Calculated properties

monoclinic Ca3Mg2Au4 in C2/m
functional: r²SCAN
absorption cross section per unit volume of a small sphere in water from 400 to 700 nm: 33 μm²/μm³
absorption cross section per unit volume of a small sphere in water from 700 to 1350 nm: 5.2 μm²/μm³

Sc2Ti2BiSb in I4mm
functional: r²SCAN
lowest optical phonon frequency at Γ (imaginary shown as negative): 82.08 cm^-1

triclinic C13H11NO3S in P-1
functional: r2SCAN+rVV10
average Bader charge of C: 0.06 e
average Bader charge of H: 0.07 e
average Bader charge of O: -0.72 e
average Bader charge of N: 0.31 e
average Bader charge of S: 0.26 e

monoclinic Ge2Bi2Te5 in Cm
functional: r²SCAN
calculated minimum direct energy gap: 0.441 eV

orthorhombic MgScNO in Pmma
functional: SevenNet-0 (machine-learned potential)
G_Hill: 58.37 GPa
polycrystalline Young's modulus (Hill): 153.1 GPa
ν (Hill average): 0.311
longitudinal sound speed in the polycrystalline material: 8.073 km/s
transverse wave speed cT in a polycrystalline solid: 4.228 km/s
elastic-constant Debye temperature TD: 604.8 K

monoclinic Mg2NiNb2O8 in C2/c
functional: r2SCAN+U
μ0M: 0.16 T

K3Tb2ErO6 in C2/m
functional: r²SCAN
energy spacing of the two uppermost valence bands: 0.00 eV

orthorhombic ScGa2N3 in Cmc2_1
functional: r²SCAN
volume per atom: 12.3 A^3/atom

wolframite-type InVO4, missing In atom (Va_In)
functional: r2SCAN with HSE06 band edges
triple donor level (+3/+2) above Ev: 0.25 eV
triple donor level (+3/+2) below Ec: 2.78 eV
double donor level (+2/+1) above Ev: 1.24 eV
double donor level (+2/+1) below Ec: 1.80 eV
transition level (+1/-3) above Ev: 1.45 eV
transition level (+1/-3) below Ec: 1.58 eV

orthorhombic Ca2CdBiP in Cmc2_1
functional: r2SCAN+rVV10 shifted to the HSE06 gap
long-wavelength refractive index: 3.33
ε_inf: 11.1
refractive index at 589 nm: 4.02
birefringence in the long-wavelength limit: 0.267
birefringence Δn at 589 nm: 0.419
direct absorption onset at α = 1 μm⁻¹: 1.18 eV

rhombohedral ordered Hf0.75Ti0.25Se2 in R-3m, at p = 6 GPa
functional: r2SCAN+rVV10
calculated energy gap: 0.00 eV

Al(SeO3)2·2H2O in P21/c
functional: HSE
calculated bandgap Eg for a single spin orientation: 6.34 eV

orthorhombic Zr2Co3Si4 in Cmce
functional: r²SCAN
ε1 at 633 nm: 3.9
imaginary relative permittivity (2nk) at 633 nm: 15

monoclinic Mn2V3O8 in C2/m
functional: r2SCAN+U
energy above the convex hull: 27 meV per atom
mass density: 4.55 g/cm^3

monoclinic Zn3SeS2 in Cc
functional: r2SCAN shifted to the HSE06 gap
direct absorption onset at α = 1 μm⁻¹: 3.04 eV
calculated absorption onset energy minus bandgap: 0.05 eV
direct absorption onset at α = 10 μm⁻¹: 4.21 eV
α_direct at λ = 589 nm: 0.00 per μm
ideal solar cell efficiency for a 0.5 μm thick absorber with direct absorption only: 4.1 %

tetragonal BaPbTeSe in P4/mmm
functional: r2SCAN+rVV10
energy above the convex hull: 63 meV per atom
E_coh per atom: 4.01 eV atom⁻¹
mass density: 6.42 g/cm^3
SOC-corrected formation energy: -1.331 eV atom⁻¹

tetragonal MnAu2Ag in I-4m2, Pd atom occupying an Ag lattice site (Pd_Ag), 1 of 9 replaced
functional: LDA
remark: doubtful: it includes the strain energy of another functional's geometry
substitution energy: -0.62 eV

orthorhombic BiGaSe3 in Ama2, holes
functional: r2SCAN + SOC
remark: The undoped crystal's own electrons and holes change the coefficient by 10 μV/K or more up to 10¹⁸ per cm³ at 900 K, and the second set's often at heavier doping and lower temperature too. Those values hang on the gap, and on giving electrons and holes the same relaxation time. r2SCAN usually makes a gap too narrow. HSE06 gives these bands a gap of 1.48 eV
S (900 K, doping 1e+18 cm⁻³): 720 uV/K
S (900 K, doping 1e+19 cm⁻³): 547 uV/K
S (900 K, doping 1e+20 cm⁻³): 350 uV/K
S (900 K, doping 1e+21 cm⁻³): 160 uV/K

Mn2AsO6 in P42/mnm
functional: r2SCAN+U
Mn 3d orbital occupancy per atom: 4.8
occupied Mn 3d band center relative to the Fermi level: -4.96 eV
As 4s orbital occupancy per atom: 0.7
occupied As 4s band center relative to the Fermi level: -11.22 eV
As 4p orbital occupancy per atom: 1.1
occupied As 4p band center relative to the Fermi level: -7.35 eV

monoclinic CaVOS2 in C2/m
functional: r²SCAN
Vzz at the Ca nucleus: 1.49 ×10²¹ V/m²
η of the EFG at Ca: 0.44
Ca quadrupolar coupling constant CQ (absolute value): 1.47 MHz
Ca NQR frequency ν_NQR (highest line): 0.309 MHz
Vzz at the O nucleus: -1.51 ×10²¹ V/m²

monoclinic La2Ti3O9 in C2/m
functional: r²SCAN
energy above the convex hull: 31 meV per atom
E_coh per atom: 6.94 eV atom⁻¹
mass density: 5.37 g/cm^3

hexagonal ScHSe in P-6m2
functional: r²SCAN
calculated energy gap: 1.07 eV

hexagonal Hf3Al3C5(0001) with a fcc Co(111) overlayer
functional: r2SCAN+rVV10
work per unit area to separate the interface into two free surfaces: 3.61 J/m^2
shortest film–substrate distance: 2.39 angstrom
interfacial contact potential: 1.86 eV

orthorhombic Zr4MnGa3 in Pmm2
functional: r²SCAN
B0: 111 GPa